Simulation summary

[r2SCAN meta-GGA] Sc6NiTe2 (space group P-62m): density = 4.97 g/cm³, cohesive energy per atom = 4.45 eV/atom, total DOS at the Fermi energy = 1.081 per eV per atom
[r²SCAN+rVV10] C6H6NNaO3S (space group P21/c): number of electrons in occupied 1s states per H atom = 0.6, centre of gravity of the occupied H 1s states with respect to the top of the valence band = -6.44 eV, number of electrons in occupied 3p states per S atom = 1.5, centre of gravity of the occupied S 3p states with respect to the top of the valence band = -7.48 eV
[DFT (PBEsol)] AlBN2 (space group P-4m2), under 7.5 GPa pressure: computed band gap = 2.95 eV
[r2SCAN meta-GGA] Ti2Ni2SnSb (space group I-42d): DOS at the Fermi level (SOC included) = 0.59 per eV per atom
[r²SCAN+rVV10] ZnTe(100)/La4O4Se3(100) junction: work of separation W_sep = 0.51 J/m^2, smallest cross-interface atomic separation = 1.97 angstrom, interfacial dipole shift = 1.38 eV
[r2SCAN meta-GGA] CrSi2-type niobium digermanide, dilute limit of Cu doping (remark: it replaces Ge): solution energy referenced to the solute chemical potential at saturation = 0.54 eV, solute relaxation volume = -1.7 Å³ per solute atom
[r²SCAN+rVV10] amorphous Si69Mg31 oxynitride with 25% N (remark: a learned potential made the glass): Cahill-Pohl minimum thermal conductivity at 300 K = 1.3 W/m·K, κ_min (Cahill-Pohl, high-T limit) = 1.7 W/m·K, compressional wave velocity = 7.36 km s⁻¹, transverse sound velocity v_t = 4.21 km s⁻¹
[r²SCAN+rVV10] C12H8CdN2O5 (space group P-1): effective mass m_n* for electrons 6° away from [1−1−1] = 1.6 m0, effective mass m_n* for electrons 20° away from [110] = 4.4 m0, effective mass m_n* for electrons 21° away from [101] = 13 m0
[r2SCAN meta-GGA] Cs2TiTa6O18 (space group P-3m1): number of electrons in occupied 2p states per O atom = 4.9, centre of gravity of the occupied O 2p states with respect to the top of the valence band = -2.20 eV
[r²SCAN with HSE06 band edges] AgZnGaS3 (space group Cm), Sm-on-Ag substitution (remark: further charges may be stable; 4f levels left out): transition level (2+/0) above E_v = 1.56 eV, transition level (2+/0) below E_c = 0.38 eV
[r2SCAN meta-GGA] ordered Ag2In0.5Ga0.5 (space group C2/m) (remark: elastically unstable): elastic constant C46 = 22.9 GPa
[r2SCAN meta-GGA] GaAl2B2P2N3 (space group Cm): computed band gap = 0.00 eV
[r2SCAN meta-GGA] NbZn2 (space group P63/mmc): intraband plasma frequency = 2.36 eV, RMS Fermi velocity = 2.62 ×10⁵ m/s, interconnect figure of merit ρλ = 31.6 ×10⁻¹⁶ Ω m², lowest Drude plasma frequency = 2.25 eV, max. plasma freq. = 2.58 eV, ρλ product along the best axis = 30.4 ×10⁻¹⁶ Ω m²
[r2SCAN meta-GGA] TiCu3Zn (space group Cmcm): 400–700 nm absorption cross section per volume of a sphere in water in the small-particle limit = 14 μm²/μm³, 700–1350 nm absorption cross section per volume of a sphere in water in the small-particle limit = 5.7 μm²/μm³
[HSE06, as a correction to r²SCAN+U+rVV10] BaY2NiO5 (space group Immm), (013) surface (remark: from the mean of two faces 0.6 eV apart; about 1.0 eV more on a face of like energy): E_vac − E_VBM (HSE06) = 5.09 eV, EA (HSE06, most stable surface) = 1.48 eV
[r2SCAN meta-GGA] Zr4Al (space group I4/m): main component V_zz of the EFG tensor at Zr = 0.76 ×10²¹ V/m², asymmetry parameter η of the Zr EFG tensor = 0.44, unsigned quadrupole coupling constant (QCC) of Zr = 3.24 MHz, highest Zr NQR frequency = 0.938 MHz, main component V_zz of the EFG tensor at Al = 0.00 ×10²¹ V/m²
[Boltzmann equation in the hybrid HSE06] Sr2MnSbO6 (space group I4/m), temperature: 300: mean ratio of phonon linewidth to phonon frequency at 300 K from the Boltzmann equation with HSE06 force constants = 3.33 %, relative coherence contribution to the lattice thermal conductivity at 300 K (BTE, HSE06) = 11.02 %
[r2SCAN meta-GGA] barium zinc orthosilicate (space group P63): main component V_zz of the EFG tensor at Zn = 3.22 ×10²¹ V/m², asymmetry parameter η of the Zn EFG tensor = 0.60, unsigned quadrupole coupling constant (QCC) of Zn = 9.50 MHz, highest Zn NQR frequency = 2.68 MHz, main component V_zz of the EFG tensor at Si = 0.52 ×10²¹ V/m², asymmetry parameter η of the Si EFG tensor = 0.80
[r2SCAN meta-GGA] RhIrPt2 (space group P4/nmm): N(E_F) = 1.22 per eV per atom
[r2SCAN meta-GGA] Ti6IrPd5 (space group Immm): mean Bader charge on titanium atoms = 1.31 e, mean Bader charge on iridium atoms = -1.84 e, mean Bader charge on palladium atoms = -1.21 e
[TASK] Ag2ZnSiS2Se2 (space group C2): hole effective mass (harmonic mean over directions) = 1.121 m0
[r²SCAN+rVV10] titanium(IV) iodate (space group P-1), at a temperature of 300 K: cubic-to-harmonic force ratio in percent at classical thermal displacements = 15, percent of heat-carrying phonon scattering due to four-phonon processes = 16, wave-like tunneling share of κ_L in percent = 28
[r²SCAN+rVV10 shifted to the HSE06 gap] K2Mn2C12O12·2H2O (space group P21/c): E_onset (direct absorption, α = 1/μm) = 3.29 eV, computed blueshift of the absorption onset from the bandgap = 0.01 eV, E_onset (direct absorption, α = 10/μm) = 3.32 eV, absorption coefficient at 589 nm from direct transitions = 0.00 per μm, theoretical maximum power conversion efficiency of a 0.5 μm thick solar cell from direct absorption = 1.0 %
[r2SCAN meta-GGA] RbLaCu2F8 (space group I422): energy above the ground-state hull = 45 meV per atom, cohesive energy per atom = 4.53 eV/atom, density = 4.50 g/cm³